formula, space group, method, result
orthorhombic AlCuAg, "Fmmm, orthorhombic", optPBE-vdW, cell volume V (24 atoms) 385.9 Å³
hexagonal NiCsCl3, "P63/mmc, hexagonal", PET-OMat-S (machine-learned potential), unit cell volume 277.4 Å³; number of formula units Z 2; volume per atom 27.74 Å³
monoclinic ZnIr5NiLi3, "Cm, monoclinic", GGA-PBEsol, unit-cell volume 260.2 Å³; number of formula units Z 2
hexagonal ordered Al0.25Ga0.75OF, "P-6m2, hexagonal", vdW-DF2, unit cell volume (12 atoms) 147.0 Å³; volume per atom 12.25 Å³